First-principles data

- Sr3Cr2O6 in I4/mmm: r2SCAN+U C_V,m at 50 K 36 J/(mol K), C_V,m at 100 K 106 J/(mol K), C_V,m at 200 K 188 J/(mol K), C_V,m at 298 K 226 J/(mol K), C_V,m at 600 K 260 J/(mol K), C_V,m at 1000 K 268 J/(mol K)
- BaTm2ZnO5 in Pnma: r2SCAN C_V,m at 50 K 38.7 J/(mol K), C_V,m at 100 K 92.7 J/(mol K), C_V,m at 200 K 158.4 J/(mol K), C_V,m at 298 K 188.1 J/(mol K), C_V,m at 600 K 214.2 J/(mol K), C_V,m at 1000 K 220.5 J/(mol K)
- Rb2AgNbSe4 in Fddd, orthorhombic: r2SCAN+rVV10 C_V,m at 50 K 103.2 J/(mol K), C_V,m at 100 K 152.0 J/(mol K), C_V,m at 200 K 183.2 J/(mol K), C_V,m at 298 K 191.2 J/(mol K), C_V,m at 600 K 197.6 J/(mol K), C_V,m at 1000 K 198.4 J/(mol K)
- double perovskite LiBa2ReO6 in Fm-3m: r2SCAN C_V,m at 50 K 47 J/(mol K), C_V,m at 100 K 101 J/(mol K), C_V,m at 200 K 166 J/(mol K), C_V,m at 298 K 199 J/(mol K), C_V,m at 600 K 234 J/(mol K), C_V,m at 1000 K 243 J/(mol K)
- BaSrNI in R-3m: r2SCAN+rVV10 C_V,m at 50 K 44.4 J/(mol K), C_V,m at 100 K 72.4 J/(mol K), C_V,m at 200 K 90.0 J/(mol K), C_V,m at 298 K 94.8 J/(mol K), C_V,m at 600 K 98.4 J/(mol K), C_V,m at 1000 K 99.2 J/(mol K)
- MnCN2 in R-3m: r2SCAN C_V,m at 50 K 9.2 J/(mol K), C_V,m at 100 K 30.8 J/(mol K), C_V,m at 200 K 56.4 J/(mol K), C_V,m at 298 K 68.4 J/(mol K), C_V,m at 600 K 84.0 J/(mol K), C_V,m at 1000 K 92.0 J/(mol K)
- SiSe2 in P21/c: r2SCAN+rVV10 C_V,m at 50 K 24.6 J/(mol K), C_V,m at 100 K 41.1 J/(mol K), C_V,m at 200 K 58.8 J/(mol K), C_V,m at 298 K 66.0 J/(mol K), C_V,m at 600 K 72.3 J/(mol K), C_V,m at 1000 K 73.8 J/(mol K)
- RbSeF5 in Pnma: r2SCAN C_V,m at 50 K 53.9 J/(mol K), C_V,m at 100 K 87.5 J/(mol K), C_V,m at 200 K 129.5 J/(mol K), C_V,m at 298 K 149.1 J/(mol K), C_V,m at 600 K 167.3 J/(mol K), C_V,m at 1000 K 171.5 J/(mol K)
- Mn2Ga2S5 in P-3m1, trigonal: r2SCAN+rVV10 C_V,m at 50 K 52.2 J/(mol K), C_V,m at 100 K 118.8 J/(mol K), C_V,m at 200 K 182.7 J/(mol K), C_V,m at 298 K 203.4 J/(mol K), C_V,m at 600 K 218.7 J/(mol K), C_V,m at 1000 K 222.3 J/(mol K)
- SrAg2V4O12 in P4/nbm, tetragonal: r2SCAN C_V,m at 50 K 89 J/(mol K), C_V,m at 100 K 188 J/(mol K), C_V,m at 200 K 298 J/(mol K), C_V,m at 298 K 357 J/(mol K), C_V,m at 600 K 431 J/(mol K), C_V,m at 1000 K 458 J/(mol K)
- Ag6CoF12 in P-1, triclinic: r2SCAN+U C_V,m at 50 K 148 J/(mol K), C_V,m at 100 K 279 J/(mol K), C_V,m at 200 K 395 J/(mol K), C_V,m at 298 K 433 J/(mol K), C_V,m at 600 K 464 J/(mol K), C_V,m at 1000 K 469 J/(mol K)
- BiAsSe in Pnma: r2SCAN+rVV10 C_V,m at 50 K 35.7 J/(mol K), C_V,m at 100 K 57.9 J/(mol K), C_V,m at 200 K 69.6 J/(mol K), C_V,m at 298 K 72.3 J/(mol K), C_V,m at 600 K 74.1 J/(mol K), C_V,m at 1000 K 74.7 J/(mol K)
- InTaO4 in C2/m, monoclinic: r2SCAN C_V,m at 50 K 19.2 J/(mol K), C_V,m at 100 K 51.6 J/(mol K), C_V,m at 200 K 93.0 J/(mol K), C_V,m at 298 K 114.0 J/(mol K), C_V,m at 600 K 138.0 J/(mol K), C_V,m at 1000 K 145.2 J/(mol K)
- CoSbAsO6 in P-31c, trigonal: r2SCAN+U C_V,m at 50 K 17.1 J/(mol K), C_V,m at 100 K 54.0 J/(mol K), C_V,m at 200 K 117.9 J/(mol K), C_V,m at 298 K 158.4 J/(mol K), C_V,m at 600 K 203.4 J/(mol K), C_V,m at 1000 K 216.9 J/(mol K)
- RbTiBr3 in P-1, triclinic: r2SCAN+U+rVV10 C_V,m at 50 K 67.5 J/(mol K), C_V,m at 100 K 99.5 J/(mol K), C_V,m at 200 K 116.5 J/(mol K), C_V,m at 298 K 121.0 J/(mol K), C_V,m at 600 K 123.5 J/(mol K), C_V,m at 1000 K 124.5 J/(mol K)
- Ca3YTi4O12 in Pm, monoclinic: r2SCAN+U C_V,m at 50 K 38 J/(mol K), C_V,m at 100 K 144 J/(mol K), C_V,m at 200 K 314 J/(mol K), C_V,m at 298 K 396 J/(mol K), C_V,m at 600 K 468 J/(mol K), C_V,m at 1000 K 488 J/(mol K)
- K4Y3SbSe8 in R-3m: r2SCAN+rVV10 C_V,m at 50 K 158 J/(mol K), C_V,m at 100 K 301 J/(mol K), C_V,m at 200 K 370 J/(mol K), C_V,m at 298 K 386 J/(mol K), C_V,m at 600 K 395 J/(mol K), C_V,m at 1000 K 398 J/(mol K)
- SrCa2SbN in P4/mmm, tetragonal: r2SCAN C_V,m at 50 K 39.0 J/(mol K), C_V,m at 100 K 76.5 J/(mol K), C_V,m at 200 K 105.5 J/(mol K), C_V,m at 298 K 115.0 J/(mol K), C_V,m at 600 K 122.0 J/(mol K), C_V,m at 1000 K 124.0 J/(mol K)
- Sr4CaO5 in I4/m, tetragonal: r2SCAN C_V,m at 50 K 41 J/(mol K), C_V,m at 100 K 117 J/(mol K), C_V,m at 200 K 195 J/(mol K), C_V,m at 298 K 222 J/(mol K), C_V,m at 600 K 242 J/(mol K), C_V,m at 1000 K 247 J/(mol K)
- MgCr2Te4 in Fd-3m, cubic: r2SCAN+rVV10 C_V,m at 50 K 60.2 J/(mol K), C_V,m at 100 K 116.2 J/(mol K), C_V,m at 200 K 154.7 J/(mol K), C_V,m at 298 K 165.2 J/(mol K), C_V,m at 600 K 172.2 J/(mol K), C_V,m at 1000 K 173.6 J/(mol K)
- AgNiAlF6 in P-31c, trigonal: r2SCAN+U C_V,m at 50 K 40.5 J/(mol K), C_V,m at 100 K 85.5 J/(mol K), C_V,m at 200 K 151.2 J/(mol K), C_V,m at 298 K 182.7 J/(mol K), C_V,m at 600 K 212.4 J/(mol K), C_V,m at 1000 K 219.6 J/(mol K)
- Mn2Al3 in P4132, cubic: r2SCAN C_V,m at 50 K 14.0 J/(mol K), C_V,m at 100 K 54.5 J/(mol K), C_V,m at 200 K 97.5 J/(mol K), C_V,m at 298 K 111.0 J/(mol K), C_V,m at 600 K 121.0 J/(mol K), C_V,m at 1000 K 123.5 J/(mol K)
- Ga4AlSb5 in R3m, rhombohedral: r2SCAN+rVV10 C_V,m at 50 K 88 J/(mol K), C_V,m at 100 K 163 J/(mol K), C_V,m at 200 K 219 J/(mol K), C_V,m at 298 K 235 J/(mol K), C_V,m at 600 K 246 J/(mol K), C_V,m at 1000 K 248 J/(mol K)
- Cs2LiPuI6 in C2/m, monoclinic: r2SCAN+rVV10 C_V,m at 50 K 175 J/(mol K), C_V,m at 100 K 220 J/(mol K), C_V,m at 200 K 241 J/(mol K), C_V,m at 298 K 245 J/(mol K), C_V,m at 600 K 248 J/(mol K), C_V,m at 1000 K 249 J/(mol K)
- ZrMoGe in Pnma, orthorhombic: r2SCAN C_V,m at 50 K 13.8 J/(mol K), C_V,m at 100 K 42.0 J/(mol K), C_V,m at 200 K 63.6 J/(mol K), C_V,m at 298 K 69.3 J/(mol K), C_V,m at 600 K 73.5 J/(mol K), C_V,m at 1000 K 74.4 J/(mol K)
- Ba2In2O5 in Pmm2, orthorhombic: r2SCAN C_V,m at 50 K 52.2 J/(mol K), C_V,m at 100 K 112.5 J/(mol K), C_V,m at 200 K 170.1 J/(mol K), C_V,m at 298 K 193.5 J/(mol K), C_V,m at 600 K 215.1 J/(mol K), C_V,m at 1000 K 221.4 J/(mol K)
- marcasite-type RuP2 in Pnnm: r2SCAN C_V,m at 50 K 4.5 J/(mol K), C_V,m at 100 K 22.2 J/(mol K), C_V,m at 200 K 50.1 J/(mol K), C_V,m at 298 K 61.8 J/(mol K), C_V,m at 600 K 71.1 J/(mol K), C_V,m at 1000 K 73.5 J/(mol K)
- YIrAl in Pnma, orthorhombic: r2SCAN C_V,m at 50 K 23.7 J/(mol K), C_V,m at 100 K 47.7 J/(mol K), C_V,m at 200 K 65.1 J/(mol K), C_V,m at 298 K 70.2 J/(mol K), C_V,m at 600 K 73.5 J/(mol K), C_V,m at 1000 K 74.4 J/(mol K)
- FeB in Cmcm, orthorhombic: r2SCAN C_V,m at 50 K 2.0 J/(mol K), C_V,m at 100 K 11.4 J/(mol K), C_V,m at 200 K 26.6 J/(mol K), C_V,m at 298 K 35.6 J/(mol K), C_V,m at 600 K 45.4 J/(mol K), C_V,m at 1000 K 48.2 J/(mol K) [observed: FeB (orthorhombic, Pnma): heat capacity = 50.2 J/(mol K) (298.15 K)]
- BiIrTe in P213, cubic: r2SCAN C_V,m at 50 K 27.9 J/(mol K), C_V,m at 100 K 55.2 J/(mol K), C_V,m at 200 K 69.0 J/(mol K), C_V,m at 298 K 72.0 J/(mol K), C_V,m at 600 K 74.1 J/(mol K), C_V,m at 1000 K 74.7 J/(mol K)
- Sm3FeAlS7 in P63, hexagonal: r2SCAN C_V,m at 50 K 73 J/(mol K), C_V,m at 100 K 163 J/(mol K), C_V,m at 200 K 245 J/(mol K), C_V,m at 298 K 271 J/(mol K), C_V,m at 600 K 292 J/(mol K), C_V,m at 1000 K 296 J/(mol K)
- Zn(OH)F in Pnma, orthorhombic: r2SCAN C_V,m at 50 K 10.8 J/(mol K), C_V,m at 100 K 30.8 J/(mol K), C_V,m at 200 K 56.8 J/(mol K), C_V,m at 298 K 69.6 J/(mol K), C_V,m at 600 K 84.4 J/(mol K), C_V,m at 1000 K 89.6 J/(mol K)